{"compound": "VO2", "space_group": "I41/amd", "method": "DFT (LDA)", "unit cell volume [Å³]": 123.4, "number of atoms in the cell": 12}
{"compound": "monoclinic La3YRu4Pb4Si4", "space_group": "Cm, No. 8", "method": "DFT-r2SCAN", "unit cell volume (32 atoms) [Å³]": 706.4}